First-principles data

r²SCAN gives the (111) face of C15 LuRh2 (outermost layer a half-occupied layer of Lu, subsurface Rh) a workfunction of 3.7 eV.
r²SCAN predicts that Zn_In in a sheet of Ge1 In1 S3 (sublattice concentration 1/8) has a workfunction of 6.5 eV.